Q: What does DFT (PBEsol) give for HfTiN2 [I41/amd]?
A: The magnetic moment is 0.00 μB/formula unit.

Q: What does PBE+U give for Cs3CoBr5 [#140]?
A: The total spin moment is 3.00 μB/formula unit.

Task: estimate the HSE06+D3 result for C4H12Br4FeAs [#216] (remark: another spin order may be lower).
Answer: magnetic moment per formula unit 5.00 μB

Task: estimate the r2SCAN meta-GGA result for TiCoAl2 [Cmcm].
Answer: total magnetic moment per formula unit 0.00 μB

Q: What does PBE0 give for CeCo3B2 [#191]?
A: The magnetic moment is 0.09 μB/formula unit.

Q: What does DFT-LDA give for H4MnO2BrCl [#8] (remark: another spin order may be lower)?
A: The magnetic moment per formula unit is 5.00 μB.

Task: estimate the r2SCAN meta-GGA result for La2CdAs2P2 [P-1].
Answer: magnetic moment per formula unit 0.00 μB

Q: What does r2SCAN meta-GGA give for Zr8MoTc [#83]?
A: The total magnetic moment is 0.00 μB per formula unit.